Computed values

Zr3LaBa4O12 (space group Im-3m) | r²SCAN | net magnetic moment μ 0.05 μ_B/atom
NbTiGeC (space group P-6m2) | HSE06 | computed band gap 0.00 eV
AlCuLa2S5 (space group Cmc21) | r²SCAN | Al quadrupolar coupling constant CQ (absolute value) 2.25 MHz | highest pure quadrupole resonance frequency of aluminum 0.608 MHz
CuIr3La2Sb4 (space group P-4m2) | r²SCAN | total DOS at the Fermi energy calculated with SOC 0.45 per eV per atom
LiTaS3 (space group C2/m) | r²SCAN | formation enthalpy -1.21 eV atom⁻¹
Fe5Ti (space group Cmmm) | r²SCAN | d ln M/d ln V 1.01
CuAuPd6 (space group P4/mmm), +1.2% uniaxial deformation along [001] | EAM (force field) | E_strain 0.474 meV per atom | uniaxial stress (tension positive) 0.873 GPa
Pd5LaP (space group P4/mmm) | r²SCAN | EFG Vzz (La) -4.53 ×10²¹ V/m² | ηQ(La) 0.00 | La quadrupolar coupling constant CQ (absolute value) 22.5 MHz | highest pure quadrupole resonance frequency of lanthanum 4.83 MHz | EFG Vzz (P) 2.10 ×10²¹ V/m² | ηQ(P) 0.00